## Ba3 In2 Pd7, (100) slab, about 14 Å thick (on the ordered crystal's own axes)
DFT-r2SCAN results
remark: doubtful: a label or description may not fit the structure that was computed
near-Fermi-level density of states (DOS, window half-width ≈ 0.2 eV): 0.464 states/eV per atom

## O7 Y2 Zr2 in C2/m, no. 12, at 300 K
DFT-r2SCAN results
lattice thermal conductivity: 4.4 W m-1 K-1
phonon thermal conductivity of the isotopically pure crystal: 4.4 W m-1 K-1
lattice thermal conductivity of a polycrystal with 100 nm grains: 3.2 W m-1 K-1
lattice heat diffusivity: 2.2 mm²/s
C_V: 2.00 MJ/(m³ K)
heat-capacity-weighted anharmonic phonon linewidth as a percentage of frequency: 4.0

## F-43m BN(110) on F-43m InP(110)
r2SCAN+rVV10 with HSE06 band edges results
valence band discontinuity ΔE_v (positive if higher in BN): -2.45 eV
conduction band discontinuity ΔE_c (positive if higher in BN): 1.96 eV

## Ag2 Cl6 Mo1 in P-1, no. 2
r2SCAN+U+rVV10 results
depth of the opposite-spin VBM below the overall VBM: 0.30 eV
opposite-spin CBM relative to the overall CBM: 1.50 eV

## monoclinic SiP2O7
DFT-r2SCAN results
upper limit of the phonon spectrum: 1331 cm^-1
highest zone-center longitudinal optical phonon frequency: 1331 cm^-1
⟨ω_ph⟩: 590 cm^-1
Debye temperature θ_D from the average phonon frequency: 1131 K
widest gap in the phonon density of states: 163 cm^-1
vibrational energy at 0 K: 109.7 meV per atom

## CaMg30NbO32 in P4/mmm
DFT-r2SCAN results
average Bader volume of Ca: 9.6 Å^3
average Bader volume of Mg: 4.5 Å^3
average Bader volume of Nb: 13.5 Å^3
average Bader volume of O: 14.2 Å^3

## SrNi(SeO4)2 in R-3
r2SCAN+U shifted to the HSE06 gap results
refractive index n (λ → ∞): 1.82
clamped-ion dielectric permittivity ε(∞): 3.30
n at 589 nm: 1.84
birefringence in the long-wavelength limit: 0.054
refractive-index anisotropy at 589 nm: 0.058
constringence: 47

## Ca3CrTa3N8 in R-3m
r2SCAN + SOC results
μ_orb of Ta (spins ∥ a): -0.004 μ_B